compound; space group; theory; result
CrYF₅; P2₁/c; r2SCAN+U; "nearest neighbours (Cr–F) 1.95 Å; nearest neighbours (Y–F) 2.15 Å"
PuThBa₂O₆; C2/m; r2SCAN+U; "nearest neighbours (Pu–O) 2.24 Å; nearest neighbours (Th–O) 2.31 Å; nearest neighbours (Ba–O) 2.69 Å"
Al₃La₂Ge₄; Cmce; r²SCAN; "nearest neighbours (Al–Ge) 2.52 Å; nearest neighbours (La–Ge) 3.12 Å"
PdTh₂Pm; Cmcm; r²SCAN; "nearest neighbours (Th–Pd) 2.93 Å; nearest neighbours (Pm–Pd) 3.09 Å"
AlZr₂Si; Pmmn; r²SCAN; "nearest neighbours (Al–Si) 2.50 Å; nearest neighbours (Zr–Si) 2.78 Å; nearest neighbours (Zr–Al) 2.79 Å"
Eu₂TeI₂; P-3m1; r2SCAN+rVV10; "nearest neighbours (Eu–I) 3.23 Å; nearest neighbours (Eu–Te) 3.27 Å"
C₁₂H₃₂CuLi₂O₁₈; P1; r2SCAN+rVV10; "nearest neighbours (H–O) 0.97 Å; nearest neighbours (H–C) 1.09 Å; nearest neighbours (C–O) 1.39 Å; nearest neighbours (Li–O) 1.88 Å; nearest neighbours (Cu–O) 1.94 Å"
MgLiNaCl₄; Imma; r²SCAN; "nearest neighbours (Li–Cl) 2.36 Å; nearest neighbours (Mg–Cl) 2.47 Å; nearest neighbours (Na–Cl) 2.69 Å"
AlPd₄Si; Pnma; r²SCAN; "nearest neighbours (Pd–Si) 2.32 Å; nearest neighbours (Pd–Al) 2.50 Å"
strontium ye'elimite (Sr₄Al₆O₁₂(SO₄)); I-43m; r²SCAN; "nearest neighbours (S–O) 1.49 Å; nearest neighbours (Al–O) 1.74 Å; nearest neighbours (Sr–O) 2.47 Å"
Ni₉TiSb₂; P4/mmm; r²SCAN; "nearest neighbours (Ni–Ni) 2.52 Å; nearest neighbours (Ti–Ni) 2.52 Å; nearest neighbours (Ni–Sb) 2.59 Å"
CeC₂O₆; I-42d; r²SCAN; "nearest neighbours (C–O) 1.27 Å; nearest neighbours (Ce–O) 2.28 Å"
Bi₄Cu₃Sc₃; I-43d; r²SCAN; "nearest neighbours (Cu–Bi) 2.66 Å; nearest neighbours (Sc–Cu) 2.92 Å"
CoHg₂KO₄; I222; r2SCAN+U; "nearest neighbours (Co–O) 1.87 Å; nearest neighbours (Hg–O) 2.06 Å; nearest neighbours (K–O) 2.89 Å"
InCl3; R-3; r2SCAN+rVV10; nearest neighbours (In–Cl) 2.53 Å
Sn₂HfF₈; C2/m; r2SCAN+rVV10; "nearest neighbours (Hf–F) 2.00 Å; nearest neighbours (Sn–F) 2.09 Å"
IrNb₄Ti₄; I4/mmm; r²SCAN; "nearest neighbours (Ti–Ir) 2.71 Å; nearest neighbours (Nb–Nb) 2.79 Å"
LaTc2Al2B; P4/mmm; r²SCAN; "nearest neighbours (Tc–B) 2.14 Å; nearest neighbours (Tc–Al) 2.58 Å; nearest neighbours (La–B) 2.85 Å"
KCON₅; P2₁/c; r²SCAN; "nearest neighbours (N–N) 1.28 Å; nearest neighbours (O–N) 1.28 Å; nearest neighbours (C–N) 1.34 Å; nearest neighbours (K–O) 2.87 Å"
AgK₂F₅; C2/c; r²SCAN; "nearest neighbours (Ag–F) 2.06 Å; nearest neighbours (K–F) 2.62 Å"
Tl2AgICl6; C2/m; r2SCAN+rVV10; "nearest neighbours (Ag–Cl) 2.42 Å; nearest neighbours (I–Cl) 2.54 Å; nearest neighbours (Tl–Cl) 3.02 Å"
Ni₄MgAs₂; P4₂/mnm; r²SCAN; "nearest neighbours (Ni–As) 2.31 Å; nearest neighbours (Mg–As) 2.76 Å"
C₁₃H₁₆N₂O₃; P-1; r2SCAN+rVV10; "nearest neighbours (H–O) 0.98 Å; nearest neighbours (H–N) 1.01 Å; nearest neighbours (C–H) 1.08 Å; nearest neighbours (C–O) 1.28 Å; nearest neighbours (C–N) 1.36 Å"
CaIrIn; P-62m; r²SCAN; "nearest neighbours (Ir–In) 2.76 Å; nearest neighbours (Ca–Ir) 3.00 Å"